Computed values

- AgAu4In (space group C2/m): r2SCAN meta-GGA states at Fermi level with spin-orbit coupling 0.30 per eV per atom
- Ti2SiN (space group P63/mmc): r²SCAN with the coupling to phonons Sommerfeld coefficient γ in r2SCAN 3.71 mJ/(mol K²)
- Ti4Ir7Ge6 (space group Im-3m), neutral germanium-on-titanium antisite (Ge_Ti), 34-atom cell: DFT-LDA (remark: doubtful: the average over energy may be far from the value at the Fermi level itself, and can even change the other way) density of states within about 0.4 eV of the Fermi level 0.565 states/eV per atom
- cubic barium metastannate, substitutional potassium on the barium site (K_Ba): DD-RSH-CAM (remark: further charges may be stable) zero phonon line (electron capture at charge 0) 2.39 eV, relaxation energy (electron capture at charge 0) 1.19 eV, mean phonon energy (electron capture at charge 0) 48 meV, lower bound on the Huang Rhys factor (electron capture at charge 0) 24.9, classical barrier to nonradiative capture (electron capture at charge 0) 0.31 eV, emission peak if radiative (electron capture at charge 0) 1.21 eV